DFT results

compound	symmetry	system	functional	remark	result
amorphous 66.3SiO₂–28.4GeO₂–5.3Na₂O (mol%)	-	-	r²SCAN+rVV10	a learned potential made the glass	mean Born charge of Ge 3.23 e; mean Born charge of Na 1.09 e; mean Born charge of O -1.62 e; mean Born charge of Si 3.21 e
AsBaLi	P6̄m2	iron atom occupying a lithium lattice site (Fe_Li), in the growth that favours it most	r²SCAN+rVV10 with HSE06 band edges	-	E_form (E_F at midgap) 0.66 eV
Ba₂GaPd₆Sn	C2/m	-	DFT (r2SCAN)	-	electric field gradient (EFG) V_zz at barium nuclei 2.69 ×10²¹ V/m²; (V_xx − V_yy)/V_zz at the Ba site 0.21; magnitude of e²qQ/h at the Ba site 15.3 MHz; position of the highest-frequency peak in the barium NQR spectrum 7.72 MHz; electric field gradient (EFG) V_zz at gallium nuclei -12.9 ×10²¹ V/m²; (V_xx − V_yy)/V_zz at the Ga site 0.08
Ba₃In₇Mg₂	C2/m	neutral magnesium monovacancy (V_Mg), 36-atom cell, from the pure elements	vdW-DF	doubtful: it includes the strain energy of another functional's geometry	defect formation enthalpy ΔH_f 0.11 eV
Pt8Cu3Ag5	R-3m	(10-14) surface	r²SCAN+rVV10	-	vacuum work function 5.01 eV
Cu4In3AlO8	C2/m	neutral Cu vacancy (2-fold site), 32-atom cell	DFT (r2SCAN)	-	net μ_spin per cell 1 Bohr magnetons; maximum site-projected spin moment 0.151 Bohr magnetons
Au₂Pd₃Sc	Cmmm	-	DFT (r2SCAN)	-	shear modulus G 56.8 GPa; Young's modulus of elasticity 152 GPa; transverse contraction ratio 0.34; density ρ 12.9 g cm⁻³; B 159 GPa; universal elastic anisotropy index 0.52
Sr3(AsO4)2	R-3m	(10-11) surface, ending in half a plane of Sr over Sr and O, from the bulk band edges	hybrid DFT (HSE06)	-	surface ionization energy 6.06 eV
CuSeY₂	Cmcm	-	DFT (r2SCAN)	-	interband imaginary permittivity ε″ at 3 eV 5.3; interband imaginary permittivity ε″ at 5 eV 6.7
F	P2₁/c	-	HSE06+D3(BJ)	-	calculated min. direct gap 6.035 eV
C₁₀H₁₀N₄O₂	C2/c	-	r²SCAN+rVV10	-	energy above hull (E_hull) 230 meV atom⁻¹; cohesive energy per atom 4.98 eV per atom; density ρ 1.58 g cm⁻³
C₃H₁₄N₂O₁₁S₂U	P2/c	-	r²SCAN+rVV10	-	mean Bader charge on nitrogen atoms -1.14 e; mean Bader charge on hydrogen atoms 0.34 e; mean Bader charge on uranium atoms 3.13 e; mean Bader charge on carbon atoms 0.21 e; mean Bader charge on oxygen atoms -1.31 e; mean Bader charge on sulfur atoms 4.08 e
Na₃O₁₁P₃Th	P1̄	-	DFT (r2SCAN)	-	static ε_r 11.2
GaLaSe₂	R3̄m	-	DFT (PBEsol)	-	B_0 40 GPa
AlGaLi₂S₄	I4̄	-	DFT (r2SCAN)	-	average Bader volume of Li 3.7 Å³; average Bader volume of Ga 12.5 Å³; average Bader volume of Al 5.2 Å³; average Bader volume of S 33.5 Å³
Na2Po5	C2/m	-	r²SCAN+rVV10	-	electric field gradient (EFG) V_zz at sodium nuclei 0.44 ×10²¹ V/m²; (V_xx − V_yy)/V_zz at the Na site 0.35; magnitude of e²qQ/h at the Na site 1.12 MHz; position of the highest-frequency peak in the sodium NQR spectrum 0.569 MHz